DFT results

magnesium chromium oxide (MgCrO$_{3}$) [P$\bar{1}$, #2]; r2SCAN+U; net magnetisation 2.0 μB per formula unit
Sn$_{2}$AlSe$_{5}$F [Pmm2, #25]; r2SCAN+rVV10; magnetic moment per formula unit 0.00 μB